Computed values

crystal	symmetry	system	experiment	method	remark	result
La5Sn4	Pnma	-	-	r²SCAN	-	shear elastic modulus 23.1 GPa; Young's modulus E 59.7 GPa; Poisson ratio (ν) 0.29; crystallographic density D_x 6.40 g/cc; inverse volume compressibility 48.2 GPa; universal anisotropy index (5G_V/G_R + K_V/K_R − 6) 1.3
BaIn4F12	Im-3m	-	-	r²SCAN	-	atomic volume 18.9 Å³ per atom
YAgMgF6	P4_2nm	Y-on-Mg antisite (YMg)	-	r²SCAN with HSE06 band edges	-	luminescence band width at 300 K for capture of a hole by the defect with charge -1 0.67 eV
CaCuO(AsO4)	P212121	-	-	r²SCAN	-	mean atoms-in-molecules (AIM) charge on Ca 1.67 e; mean atoms-in-molecules (AIM) charge on Cu 1.36 e; mean atoms-in-molecules (AIM) charge on As 2.80 e; mean atoms-in-molecules (AIM) charge on O -1.17 e
GaSb	R-3m	-1% strain applied along the [0001] axis	unstrained GaSb (sphalerite, F-43m): band gap 0.7 eV	HSE	-	calculated E_g (direct) 0.821 eV
Mg2SnS4	Pnma	at a temperature of 300 K	-	r²SCAN	-	lattice thermal conductivity along the a axis within a single 100 nm grain 1.4 W/m-K; single-grain lattice thermal conductivity κ_l (b axis, 100 nm grain) 2.1 W/m-K; intragrain lattice thermal conductivity along c for a grain size of 100 nm 2.3 W/m-K
C4H5N3Se	P-1	lattice parameters set to C4H5N3S values	-	rVV10	-	CBM effective mass 1.94 m_0
Mo3Si/Si(110) Schottky contact, with interfacial Ge	-	-	-	r²SCAN with HSE06 band edges	this method failed its lab check	n-type SBH 0.51 eV; p-type SBH 0.61 eV
CsNdTe2	R-3m	-	-	r²SCAN+rVV10	-	in-plane (ab) electron effective mass 0.41 m_0; electron effective mass along the c axis 0.64 m_0
HfSnO4	I-4m2	-	-	HSE	-	high-frequency dielectric constant 3.61; optical index n 1.90; double refraction 0.014; below-gap reflectance 0.096; electronic part of the polarisability (α_el) 9.26 Å³ per formula unit
CrCoNi2	I-4m2	-	-	r²SCAN	-	(ρλ)_max (worst transport axis) 10.6 ×10⁻¹⁶ Ω m²; transport spin polarisation 6 %
La2MgPt4Sn3	P-4m2	-	-	r²SCAN	-	free-carrier plasma energy without interband screening 3.68 eV; smallest eigenvalue of the unscreened plasma frequency tensor 2.38 eV; lowest bulk plasmon energy 12.12 eV; Q_LSP (−ε′/ε″) at 633 nm 0.13; opaque-surface solar absorptance α_sol 43 %; visible transmittance T_vis at a film thickness of 10 nm 35 %